DFT results

With DFT-r2SCAN, we obtain for Ti2NiPdSn2 (Pm) an effective mass of electrons of 0.96 m0.
Calculations on NiAsF (P21, monoclinic) with DFT-r2SCAN yield a DOS effective mass m_d* of the conduction band of 3.3 m0, a CB effective density of states at room temperature of 1.5e+20 cm^-3, a CB1–CB2 separation within the CBM spin channel of 0.29 eV, a hole eff. mass of 0.96 m0, a m_h* (DOS) of 2.4 m0 and a valence-band effective DOS at room temperature of 9.2e+19 cm^-3.
With DFT-PBEsol, we obtain for Ga substituting for Zn in Sc3Cu2Zn3 (P-62m) (1 in 9) a substitution energy of -0.6 eV.
With DFT-r2SCAN, we obtain for Ti2Se3 (R-3c, rhombohedral) a softest optical mode frequency at q = 0 (negative if unstable) of 86.06 cm^-1.
Calculations on K2PtF8 (C2/m, monoclinic) with DFT-r2SCAN yield an average volume per atom of 18 A^3/atom.
Calculations on Mg3ZnS4 (P-43m, cubic) with DFT-r2SCAN (remark: signs depend on the cell's orientation) yield a piezoelectric polarisation per unit strain, e14 of 0.27 C/m².
Calculations on CsHf2(AsO4)3 (R-3c, rhombohedral) with DFT-r2SCAN yield an ε_∞ of 3.05, a vibrational part of the static dielectric constant of 6.53, an optical refractive index of 1.75, a refractive index anisotropy (Δn) of 0.047, a sub-bandgap reflectance of 0.074 and an electronic polarizability of 28.3 Å³ per formula unit.
Calculations on Cd2PCl (P-4m2) with DFT-HSE06 yield a calculated smallest direct gap of 2.11 eV and a calculated band gap including spin-orbit coupling of 1.95 eV.
Calculations on Ti2N (R-3m, rhombohedral) (under 8 GPa pressure) with PBEsol+SOC yield an electronic density of states near the Fermi level (within about 0.2 eV) of 0.797 states/eV per atom and a ⟨v_F⟩ of 3.037 10⁵ m/s.
Calculations on YAu9Zn3 (C2/m, monoclinic) with DFT-r2SCAN yield a 4d-projected local density of states at the Fermi level per eV per yttrium atom of 0.77, a 5d-projected local density of states at the Fermi level per eV per gold atom of 0.075 and a 3d-projected local density of states at the Fermi level per eV per zinc atom of 0.007.
With r2SCAN+rVV10 with HSE06 band edges, we obtain for Im-3m Nb(110) on P213 RuSi(110) (remark: this method failed a lab check: a barrier's change between two metals on one substrate) an n-type Schottky barrier height of 0.42 eV and a p-type Schottky barrier height of 0.28 eV.
With DFT-HSE06, we obtain for CuBSeS (Cc, monoclinic) a calculated smallest direct gap of 2.37 eV and a calculated band gap including spin-orbit coupling of 2.36 eV.
With DFT-HSE06, we obtain for BaCaCu8As4 (C2/m, monoclinic) (same cell size and shape as BaCaCu8P4) an electronic density of states near the Fermi level (within about 0.4 eV) of 0.258 states/eV per atom.
With DFT-r2SCAN, we obtain for Li2PtO3 (C2/m, monoclinic) an elastic constant C11 of 232 GPa, an elastic constant C12 of 96.4 GPa, an elastic constant C13 of 62.2 GPa, an elastic constant C22 of 231 GPa, an elastic constant C23 of 61.8 GPa and an elastic constant C33 of 173 GPa.
With r2SCAN with HSE06 band edges, we obtain for a missing Mg atom in MgGa4O7 (C2/c, monoclinic) (remark: further charges may be stable) an unpaired electron number in the q = +2 state of 0.00, an unpaired electron number in the q = +1 state of 1, an unpaired electron number in the q = 0 state of 2, an unpaired electron number in the q = -1 state of 1 and an unpaired electron number in the q = -2 state of 0.00.
With OFR2, we obtain for Sb replacing Se in K2Sc2Bi2Se (I4/mmm, tetragonal) (substituted fraction x = 1/5) an electronic density of states near the Fermi level (within about 0.4 eV) of 0.283 states/eV per atom.
Calculations on La2Ag2Au3 (Cmcm) with DFT-r2SCAN yield a Bader volume averaged over La sites of 22.7 Å^3, a Bader volume averaged over Ag sites of 20.8 Å^3 and a Bader volume averaged over Au sites of 26.5 Å^3.
With DFT-r2SCAN, we obtain for HfTiFe2Rh2Al2 (P-4m2, tetragonal) a rigidity modulus of 128 GPa, an E of 317 GPa, a Poisson's ratio of 0.24, a density ρ of 9.07 g/cc, a bulk modulus under hydrostatic loading of 205 GPa and a universal anisotropy of 0.00.
With DFT-r2SCAN, we obtain for Ag4OF3 (C2/m, monoclinic) a D(E_F) of 0.33 per eV per atom.
With a learned potential, we obtain for a-Ta2O5-SiO2-Al2O3-SrO (molar ratio 28.4:49.6:13.5:8.5) a density ρ of 4.496 g/cc, a number density of atoms of 65.776 atoms/nm³ and an average cation coordination of 4.729.
With DFT-r2SCAN, we obtain for Hf2MoIr (P4/mmm, tetragonal) an imaginary dielectric function ε_2 (interband only) at 0.5 eV of 87, an imaginary dielectric function ε_2 (interband only) at 0.75 eV of 46, an imaginary dielectric function ε_2 (interband only) at 1 eV of 42, an imaginary dielectric function ε_2 (interband only) at 1.25 eV of 39, an imaginary dielectric function ε_2 (interband only) at 1.5 eV of 28 and an imaginary dielectric function ε_2 (interband only) at 2 eV of 17.
Calculations on the (110) surface of rutile VO2 (P42/mnm) (ending in O over V2O2) with DFT-r2SCAN yield an out-of-plane displacement of outer oxygen atoms (positive away from the slab centre) of 0.12 Å.
Calculations on K2VO(SO4)2 (Cc, monoclinic) with r2SCAN+U+rVV10 yield a calculated E_gap of 2.7 eV.
With DFT-HSE06, we obtain for PdPt2Ni8 (C2/m) a calculated E_gap of 0.0 eV.